First-principles data

Ni6Si2B (#189) was studied in PBEsol, harmonic, at constant volume, where its harmonic C_v(298 K) from PBEsol equals 193.5 J/(mol K).
Within PBEsol, harmonic, at constant volume, ZnTeO4 (#13) (element: Te) is found to have a harmonic C_v(298 K) from PBEsol of 113.4 J/(mol K).